DFT results

- lithium titanium fluoride (Li₂TiF₆) (space group No. 162), +3.38% shear, axes [0001] and [11̄00]: r2SCAN+D3(BJ) softest optical mode frequency at q = 0 (negative if unstable) 181.3 cm-1, mean clamped-ion dielectric constant 2.476, mean long-wavelength refractive index 1.574
- Sr7CrZr8(BO3)16 (space group P-1): r2SCAN0 theoretical density 4.09 g/cm³, E_compound − E_competing phases 24 meV/atom
- MgCd2ZnO4 (space group Pm): PBE0-1/3 bulk modulus 124 GPa
- titanium niobium carbide (TiNb₂C₂) (space group No. 15): r2SCAN meta-GGA average volume per atom 12.9 Å3/atom
- cubic LaS(100)/cubic CoSi(100): r2SCAN+rVV10 ideal work of separation 1.91 J/m², minimum atom–atom distance between film and substrate 2.50 Å, contact potential difference -2.58 eV
- lanthanum zinc aluminum silicide (La₂Zn₄AlSi₃) (space group No. 115): r2SCAN meta-GGA (remark: metallic, and in good metals electrons carry most of the heat) bulk-to-shear modulus ratio 1.82, v_l 5.07 km s⁻¹, transverse speed of sound 2.86 km s⁻¹, mean sound speed 3.18 km s⁻¹, T_D 355 K, minimum lattice thermal conductivity 0.85 W m-1 K-1
- silver cadmium aluminum oxide (AgCd₂AlO₄) (space group No. 121): r2SCAN meta-GGA bulk modulus 113 GPa
- CuCd intermetallic (space group No. 62): SevenNet-0 (machine-learned potential) E_form 0.06 eV/atom
- Cs₂Cd₂SSe₂ (space group No. 12), biaxially strained by +2% in the (100) plane, cell otherwise fixed: SevenNet-0+D3(BJ) (machine-learned potential) softest optical mode frequency at q = 0 (negative if unstable) 32.70 cm-1
- Sr₅Pt₂Ag intermetallic (space group No. 140): r2SCAN meta-GGA single-crystal elastic constant C11 54.4 GPa, single-crystal elastic constant C12 22.5 GPa, single-crystal elastic constant C13 21.9 GPa, single-crystal elastic constant C33 44.0 GPa, single-crystal elastic constant C44 9.9 GPa, single-crystal elastic constant C66 17.6 GPa
- ScCrAsO₆ (space group No. 102): r2SCAN+U electron density-of-states effective mass 7.6 mₑ, effective density of states in the conduction band at room temperature 5.2e+20 cm⁻³, CB1–CB2 separation within the CBM spin channel 0.00 eV, energy distance to the bottom of the conduction band of opposite spin 1.91 eV, hole eff. mass 2.8 mₑ, hole DOS mass m_dh 1.9 mₑ
- CuH₈C₁₀O₄F₆ (space group No. 2): r2SCAN+rVV10 oxygen 2p occupation number per atom 4.7, occupied O 2p band centre relative to the VBM -4.50 eV, fluorine 2p occupation number per atom 5.1, occupied F 2p band centre relative to the VBM -6.37 eV
- hafnium zirconium bromide (HfZr₃Br₈) (space group No. 160): DD-PBE0 computed smallest direct gap 1.166 eV
- BaY(BO₃)₂ (space group No. 15): r2SCAN meta-GGA Ba 5d partial density of states at the Fermi level per eV per Ba atom 0.037, Y 4d partial density of states at the Fermi level per eV per Y atom 0.059, B 2p partial density of states at the Fermi level per eV per B atom 0.004, O 2p partial density of states at the Fermi level per eV per O atom 0.39
- VPd₂Pt₅ intermetallic (space group No. 55): r2SCAN meta-GGA N(E_F) 0.96 per eV per atom
- C8H12IN3 (space group P-1): r2SCAN+rVV10 shifted to the HSE06 gap threshold energy for direct absorption of 1 per micrometer 4.53 eV, computed optical absorption onset relative to E_g 0.06 eV, threshold energy for direct absorption of 10 per micrometer 5.87 eV, absorption coefficient at 589 nm from direct transitions 0.00 per μm, η_max of an ideal 0.5 μm thick solar cell (direct transitions only) 0.0 %